- V in contact with Ga2AsP (001): r2SCAN with HSE06 band edges (remark: this method failed a lab check: a barrier's change between two contacts on one III–V crystal; this method failed a lab check: a barrier's change between two nitrides or other such compounds on Si or Ge) Schottky barrier Φ_n 1.03 eV
- monolayer ZrNCl on Os(10-10): r2SCAN+rVV10 with HSE06 band edges (remark: this method failed a lab check: a barrier's change between two contacts, against spectra) Schottky barrier Φ_n 0.106 eV, Schottky barrier Φ_p 2.78 eV
- Zn (0001) on a V2O5 (001) substrate: r2SCAN+rVV10 with HSE06 band edges (remark: this method failed a lab check: a barrier's change between two metals on one substrate) Schottky barrier Φ_n 0.30 eV, Schottky barrier Φ_p 2.54 eV
- IrSi in contact with Si (001), with segregated Al: r2SCAN with HSE06 band edges (remark: this method failed its lab check) Schottky barrier Φ_n 0.67 eV, Schottky barrier Φ_p 0.45 eV
- Cu (100) on a BaSrTi2O6 (110) [perovskite (100)] substrate: r2SCAN+rVV10 with HSE06 band edges (remark: this method failed a lab check: a barrier's change between two metals on one substrate) Schottky barrier Φ_n 0.137 eV, Schottky barrier Φ_p 3.17 eV
- Sr5Si3 in contact with Si (001), with segregated Te: r2SCAN with HSE06 band edges (remark: this method failed its lab check) Schottky barrier Φ_n 0.36 eV, Schottky barrier Φ_p 0.76 eV
- P63/mcm Ti5Si3(0001) on P63/m Si3N4(0001): r2SCAN+rVV10 with HSE06 band edges (remark: this method failed a lab check: a barrier's change between two metals on one substrate) Schottky barrier Φ_n 3.54 eV, Schottky barrier Φ_p 2.25 eV
- ScGa2 in contact with 6H-SiC (0001): r2SCAN with HSE06 band edges (remark: this method failed its lab check) Schottky barrier Φ_n 0.87 eV, Schottky barrier Φ_p 2.04 eV
- Pt (110) on a Mg2Si (111) substrate: r2SCAN+rVV10 with HSE06 band edges (remark: this method failed a lab check: a barrier's change between two metals on one substrate) Schottky barrier Φ_n 0.23 eV, Schottky barrier Φ_p 0.31 eV
- Cu (001) on top of BaF2 (110): r2SCAN+rVV10 with HSE06 band edges Schottky barrier Φ_n 3.59 eV
- Ir (111) on a Sr2Ge (010) substrate: r2SCAN+rVV10 with HSE06 band edges (remark: this method failed a lab check: a barrier's change between two metals on one substrate) Schottky barrier Φ_n -0.06 eV, Schottky barrier Φ_p 0.85 eV
- ZrGe (110) on a Bi2Al4O9 (010) substrate: r2SCAN+rVV10 with HSE06 band edges (remark: this method failed a lab check: a barrier's change between two metals on one substrate) Schottky barrier Φ_n 1.57 eV, Schottky barrier Φ_p 2.29 eV